Compound; Space group; Case; Functional; Remark; Result
MgHf2O5; Cmcm, orthorhombic; interstitial oxygen (O(i)); r²SCAN with HSE06 band edges; -; "ZPL of the conduction-band-to-defect transition (initial charge state 0) 3.36 eV; classical activation energy for non-radiative electron capture by a centre of charge 0 0.00 eV"
WMoS4; Amm2; F on S's site, site 4d at 0 0.12 0.33; r²SCAN+rVV10 with HSE06 band edges; -; "ZPL of the conduction-band-to-defect transition (initial charge state +1) 0.79 eV; lattice relaxation energy for electron capture by the +1 charge state 0.28 eV; avg. phonon energy (e⁻ capture at q = +1) 18 meV; lower limit on the Huang–Rhys factor for electron capture by a center of charge +1 15.1; classical activation energy for non-radiative electron capture by a centre of charge +1 0.23 eV; emission peak energy for radiative electron capture in charge state +1 0.51 eV"
Ba3InSe4Br; I4/mcm, tetragonal; nitrogen on the selenium site (NSe); r²SCAN+rVV10 with HSE06 band edges; -; "ZPL of the conduction-band-to-defect transition (initial charge state 0) 1.92 eV; lattice relaxation energy for electron capture by the 0 charge state 0.71 eV; avg. phonon energy (e⁻ capture at q = 0) 19 meV; lower limit on the Huang–Rhys factor for electron capture by a center of charge 0 37.3; classical activation energy for non-radiative electron capture by a centre of charge 0 0.52 eV; emission peak energy for radiative electron capture in charge state 0 1.21 eV"
MgSb2O4; P42/mbc, tetragonal; hydrogen in an interstitial position (H(i)); r²SCAN with HSE06 band edges; -; "0–0 transition energy for hole capture starting from charge state -1 2.47 eV; Franck–Condon shift for hole capture at charge -1 1.21 eV; free-to-bound emission peak (radiative hole capture, initial q = -1) 1.26 eV; full width at half maximum of the emission band at 300 K for hole capture at charge -1 0.62 eV"
SrO2; Pnma; interstitial H; r²SCAN with HSE06 band edges; further charges may be stable; "ZPL of the conduction-band-to-defect transition (initial charge state 0) 2.74 eV; lattice relaxation energy for electron capture by the 0 charge state 1.32 eV; avg. phonon energy (e⁻ capture at q = 0) 99 meV; lower limit on the Huang–Rhys factor for electron capture by a center of charge 0 13.3; classical activation energy for non-radiative electron capture by a centre of charge 0 0.38 eV; emission peak energy for radiative electron capture in charge state 0 1.42 eV"
Mg2Al2Se5; P-3m1, trigonal; vacant magnesium site (VMg); r²SCAN+rVV10 with HSE06 band edges; -; "ZPL of the conduction-band-to-defect transition (initial charge state -1) 1.03 eV; lattice relaxation energy for electron capture by the -1 charge state 0.49 eV; avg. phonon energy (e⁻ capture at q = -1) 35 meV; lower limit on the Huang–Rhys factor for electron capture by a center of charge -1 14.1; classical activation energy for non-radiative electron capture by a centre of charge -1 0.15 eV; emission peak energy for radiative electron capture in charge state -1 0.54 eV"
ZnBe2S3; Fdd2, orthorhombic; vacant zinc site (VZn); r²SCAN with HSE06 band edges; further charges may be stable; "ZPL of the conduction-band-to-defect transition (initial charge state -1) 2.50 eV; lattice relaxation energy for electron capture by the -1 charge state 0.38 eV; avg. phonon energy (e⁻ capture at q = -1) 54 meV; lower limit on the Huang–Rhys factor for electron capture by a center of charge -1 7.1; classical activation energy for non-radiative electron capture by a centre of charge -1 2.91 eV; emission peak energy for radiative electron capture in charge state -1 2.12 eV"
Y4Hf3O12; P-1; interstitial O; r²SCAN with HSE06 band edges; -; ZPL of the conduction-band-to-defect transition (initial charge state 0) 4.16 eV